Computed values

formula; symmetry; case; method; remark; result
(001) CoNa₃O₃ surface; P1̄, No. 2; Na-terminated, with O beneath; r2SCAN+U; -; surface energy 0.71 J/m²
CaGeIr₂Si; I4mm, No. 107; -; DFT (r2SCAN); -; "electrons per atom (filled shells, Ir 5d) 8.2; band centre from the Fermi level (filled shells, Ir 5d) -3.44 eV; electrons per atom (filled shells, Ge 4s) 1.5; band centre from the Fermi level (filled shells, Ge 4s) -9.64 eV; electrons per atom (filled shells, Ge 4p) 3.1; band centre from the Fermi level (filled shells, Ge 4p) -4.18 eV"
Li₃PrSb₂; P3̄m1, No. 164; -; DFT (r2SCAN); 4f levels left out; calculated band gap 0.00 eV
Pt₃Se₈Ta₂; Pbam, No. 55; -; DFT (r2SCAN); -; bulk modulus 30 GPa
C10H15NO3; P21; -; r2SCAN+rVV10 shifted to the HSE06 gap; -; "refractive index at 589 nm (at 35° from c) 1.63; refractive index at 589 nm (along b) 1.65; refractive index at 589 nm (at 29° from a) 1.68"
C10H8Dy2N4O14S; C2/c; N vacancy; DD-RSH-CAM; 4f levels left out; "transition level above valence band (+1/0) 1.90 eV; transition level below conduction band (+1/0) 4.42 eV; transition level above valence band (0/-1) 4.61 eV; transition level below conduction band (0/-1) 1.71 eV"
CuHfInNi; F4̄3m, No. 216; under biaxial strain of -3% in the (001) plane; DFT (r2SCAN); -; lowest optical phonon at the zone centre (negative if imaginary) 133.8 cm⁻¹
Al₃InP₄; P4̄3m, No. 215; P on the Al site; r2SCAN with HSE06 band edges; -; "zero phonon line (electron capture at charge +2) 1.24 eV; relaxation energy (electron capture at charge +2) 0.27 eV; mean phonon energy (electron capture at charge +2) 40 meV; lower bound on the Huang Rhys factor (electron capture at charge +2) 6.7; classical barrier to nonradiative capture (electron capture at charge +2) 0.89 eV; emission peak if radiative (electron capture at charge +2) 0.98 eV"
AgCaPdSr; Amm2, No. 38; -; DFT (r2SCAN); metallic, and in good metals electrons carry most of the heat; "bulk over shear modulus 2.18; longitudinal sound speed 3.54 km/s; transverse sound speed 1.89 km/s; mean sound speed 2.11 km/s; Debye temperature 209 K; minimum lattice thermal conductivity 0.45 W/(m K)"
τ-B₆Hf₃Ni₂₀; -; -; DFT (r2SCAN); -; "interband ε2 (0.5 eV) 40; interband ε2 (0.75 eV) 58; interband ε2 (1 eV) 34; interband ε2 (1.25 eV) 28; interband ε2 (1.5 eV) 30; interband ε2 (2 eV) 21"
Ag₂CdSe₄Si; I4̄2m, No. 121; -; r2SCAN+rVV10; -; "shear modulus 13 GPa; Young's modulus 36 GPa"
Sr2YCu2FeO7; Ima2; -; r2SCAN+U; -; "energy above hull 7 meV/atom; density 5.51 g/cm³"